MoFeSi in Pnma by DFT (r2SCAN) → electric field gradient (EFG) Vzz at molybdenum nuclei 2.29 ×10²¹ V/m², EFG asymmetry (Mo) 0.73, magnitude of CQ(Mo) 1.22 MHz, highest Mo NQR frequency 0.337 MHz, electric field gradient (EFG) Vzz at iron nuclei -1.08 ×10²¹ V/m², EFG asymmetry (Fe) 0.92
HfCo2Ir in P4/mmm by DFT (r2SCAN) → Fermi-level DOS including spin-orbit effects 0.73 per eV per atom, cohesive energy Ec including the spin-orbit interaction 5.80 eV/atom
Mg2YBiO6 in R3 by HISS → calculated energy gap 4.74 eV
Rb2CdPaSe4 in P2/m by hybrid DFT (HSE06) → calculated smallest direct band-gap energy Eg,dir 2.12 eV
BaAuZn2Si in I4mm by DFT (PBEsol) → frequency of the lowest Γ-point optical mode (negative values denote imaginary frequencies) 80.92 1/cm, ab-plane electron-phonon resistivity at 300 K 19.66 micro-ohm cm, c-axis ρe-ph at 300 K 15.11 micro-ohm cm, EPC constant λ 0.415, electron mean free path at 300 K 8.732 nm
Ho5Ir4Si10 in P4/mbm by DFT (r2SCAN) → per-atom electron population of the occupied Ho(5d) states 2.3, occupied Ho 5d band centre relative to EF -3.10 eV, per-atom electron population of the occupied Ir(5d) states 8.1, occupied Ir 5d band centre relative to EF -3.63 eV, per-atom electron population of the occupied Si(3p) states 2.8, occupied Si 3p band centre relative to EF -3.58 eV
tetragonal WSi2 (001) on an orthorhombic AlGaN2 (010) [wurtzite (10-10)] substrate by r2SCAN+rVV10 with HSE06 band edges (remark: this method failed a lab check: a barrier's change between two metals on one substrate) → Schottky barrier height for electrons 1.64 eV, Schottky barrier height for holes 2.75 eV
LaYCu2S4 in P-3m1, +1.5% biaxial strain in the (11-20) plane by PET-OMat-S+D3(BJ) (machine-learned potential) → energy relative to the unstrained structure 4.063 meV per atom, mean in-plane stress (negative in compression) 1.634 GPa
ScGe3 (001) in Cmcm, 5.7 Å film by hybrid DFT (HSE06) (remark: doubtful) → mean density of states in a window of roughly ±0.2 eV centred on EF 0.458 states/eV per atom
K6Cd3V4S16 in I-43d by DFT (r2SCAN) → ΔEf -1.13 eV/atom
MgSc2Ge2 in P4/mbm by DFT (r2SCAN) → volume per atom 19.3 Å3/atom
Na2Mn(NH2)4 (010) in P21/c, outermost layer half a plane of H, subsurface H, H, N, H, N, Na, H, Mn, N, NaH, H, N, H, H, N, H, NaH, N, Mn, H, Na, N, H, N, H, H, 2 H and H by DFT (r2SCAN) → isotropic surface stress f (tensile positive) 0.3 N/m
Rb2Pt in Fm-3m by TPSS → calculated direct gap Eg,dir 1.572 eV
ScPt2Al2 in P21/m by DFT (r2SCAN) → DOS at the Fermi level 0.28 per eV per atom
YSbS3 in P21/m by hybrid DFT (HSE06) → calculated energy gap 1.38 eV
Nb4GaGeC2 in P-6m2 by DFT (r2SCAN) → ΔEf -0.59 eV/atom
Sr3Cu2Sc2O5S2 (101) in I4/mmm, outermost layer half a plane of Sr, subsurface O by DFT (r2SCAN) → displacement of surface strontium atoms away from the middle of the slab -0.44 Å
C3H3InO6 in P63 by r2SCAN+rVV10 → distance to the convex hull 130 meV per atom, cohesive energy per atom 4.95 eV/atom, density ρ 2.72 g/cc
SrNi2(PO4)2 in P-1, at 300 K by r2SCAN+U → frequency at 50% cumulative lattice thermal conductivity for 100 nm grains 64 1/cm, frequency at 90% cumulative lattice thermal conductivity for 100 nm grains 181 1/cm
TlCuZn2Br6 in C2/c by r2SCAN+rVV10 → electric field gradient (EFG) Vzz at thallium nuclei 7.83 ×10²¹ V/m², EFG asymmetry (Tl) 0.30, electric field gradient (EFG) Vzz at copper nuclei -5.89 ×10²¹ V/m², EFG asymmetry (Cu) 0.47, magnitude of CQ(Cu) 31.3 MHz, highest Cu NQR frequency 16.2 MHz
ZrTa2Te6 in C2/m by r2SCAN+rVV10 (remark: metallic, and in good metals electrons carry most of the heat) → Pugh's ratio B/G 1.43, speed of sound (longitudinal) 2.79 km/s, sound velocity vT (shear mode) 1.68 km/s, mean sound velocity vm 1.86 km/s, Debye temperature TD 181 K, lower limit of lattice thermal conductivity 0.37 W m⁻¹ K⁻¹
Sn2OF5 in C2/m by DFT (r2SCAN) → F_vib(50 K) 52 meV per atom, F_vib(100 K) 49 meV per atom, F_vib(200 K) 35 meV per atom, F_vib(298 K) 12 meV per atom, F_vib(600 K) -96 meV per atom, F_vib(1000 K) -297 meV per atom
Mn3Ga4 in C2/m by DFT (r2SCAN) → bulk modulus B0 80 GPa
ZrPdIn in Cmcm by DFT (PBEsol) → frequency of the lowest Γ-point optical mode (negative values denote imaginary frequencies) 52.80 1/cm
LaAgSb in P63/mmc, Mössbauer signal from 121Sb nuclei by r2SCAN+rVV10 → Sb Mössbauer isomer shift with respect to InSb 1.44 mm/s, Sb quadrupole interaction eQV_zz 3.73 mm/s, electric field gradient (EFG) Vzz at antimony nuclei -8.51 ×10²¹ V/m², EFG asymmetry (Sb) 0.00
MgSnBi2 in I-42d by DFT (PBEsol) → bulk modulus B0 33 GPa
Rb2PtCl6 in Fm-3m, Nd on Pt's site by r2SCAN+rVV10 with HSE06 band edges (remark: 4f levels left out) → (0/−) acceptor level above the valence band 1.10 eV, (0/−) acceptor level below the conduction band 2.05 eV
Hf3Zr2Sb2 in C2/m by DFT (r2SCAN) → unscreened Drude ħω_p 2.75 eV, smallest eigenvalue of the unscreened plasma frequency tensor 2.47 eV, lowest bulk plasmon energy 17.67 eV, total solar absorptance of an opaque surface 47 %, visible transmittance T_vis at a film thickness of 10 nm 26 %, spectral extent of optical hyperbolicity 0.00 eV
ScIn2SiTe2 in C2/c, at 1 GPa by SOGGA11 → mean density of states in a window of roughly ±0.4 eV centred on EF 0.327 states/eV per atom
Fe3Ga2Al in P4/mmm by PET-OMat-S (machine-learned potential) → frequency of the lowest Γ-point optical mode (negative values denote imaginary frequencies) 124.1 1/cm
HfTiSb in P4/nmm by DFT (r2SCAN) → Fermi-level DOS including spin-orbit effects 0.61 per eV per atom
Cu2Nb8O21 in C2/m, electron carriers by r2SCAN + SOC (remark: The undoped crystal's own electrons and holes change the coefficient by 10 μV/K or more up to 10¹⁹ per cm³ at 900 K, and the second set's often at heavier doping and lower temperature too. Those values hang on the gap, and on giving electrons and holes the same relaxation time. r2SCAN usually makes a gap too narrow. HSE06 gives these bands a gap of 2.09 eV) → largest ratio of power factor to scattering time at 300 K 11 ×10¹⁰ W/(m K² s), largest ratio of power factor to scattering time at 600 K 13 ×10¹⁰ W/(m K² s), largest ratio of power factor to scattering time at 900 K 13 ×10¹⁰ W/(m K² s)